Within HSE06, Mg2AsPO7 [Cm] is found to have a computed E_g (direct) of 6.43 eV and a bandgap calculated with spin–orbit coupling (SOC) of 6.23 eV.

Within r2SCAN, Pu2EuH8 [Immm] is found to have a net magnetization of 1.71 T and a spin polarization at E_F of 100 %.

Zr3RbTe2 [P4/nmm] was studied in rev-vdW-DF2, where its magnetization M equals 0.00 μB/atom.

NiMn2VP2 [Pmc21] was studied in r2SCAN, where its enthalpy of formation equals -0.68 eV per atom.

BaNi2P2O8 [R-3] (T = 600 K) was studied in r²SCAN+U, where its force from third-order IFCs as % of that from second-order IFCs at classical thermal displacements equals 19, its % of heat-carrying phonon scattering from 4ph processes equals 15 and its percentage contribution of tunneling to thermal conductivity equals 15.

Within vdW-DF2, CuSe3Br [Pmna] is found to have a rigidity modulus μ of the isotropic aggregate of 8.38 GPa, a tensile modulus (isotropic) of 22.0 GPa, a Poisson's ratio of a randomly oriented polycrystal of 0.314, an elastic constant C11 of 61.7 GPa, an elastic constant C12 of 11.6 GPa and an elastic constant C13 of 17.9 GPa.

Within r2SCAN, lanthanum metaborate [P21/c] is found to have a 46 component of the elastic stiffness tensor in Voigt notation of -1.2 GPa.

Within r2SCAN, Sc5Ir6Al [Immm] is found to have a 3d-projected local density of states at the Fermi level per eV per scandium atom of 0.036, a 5d-projected local density of states at the Fermi level per eV per iridium atom of 0.12 and a 3p-projected local density of states at the Fermi level per eV per aluminum atom of 0.13.

Ag2Y2Se3S [Cm] was studied in r2SCAN, where its α_e equals 1.01, its electron polaron binding energy equals 30 meV, its conduction-band polaron mass equals 0.48 m_0, its valence-band Fröhlich constant equals 1.19, its hole polaron stabilization energy equals 35 meV and its hole-polaron mass m_pol equals 0.70 m_0.

Within r2SCAN, AlGa2Pt4Ca [R-3m] is found to have a L* value of 84, a redness (a*) of -2, a CIELAB b* (+ yellow, − blue) of 8 and a colour coordinate C* (CIELAB) of 8.

Within r²SCAN+D3(BJ), WReS3Se [P3m1] is found to have a crystallographic density D_x of 8.249 g/cc, an average nearest-neighbor distance ⟨d_NN⟩ of 2.415 Å, a lattice parameter a of 3.169 Å, a length of lattice vector c of 12.62 Å and an average of the 6 shortest interatomic distances from the Re site of 2.459 Å.

Within r²SCAN+rVV10 with HSE06 band edges, an YMg(100) contact on SiO2(101) (P43212) (remark: this method failed a lab check: a barrier's change between two metals on one substrate) is found to have a barrier height Φ_Bn of 2.06 eV and a barrier height Φ_Bp of 5.53 eV.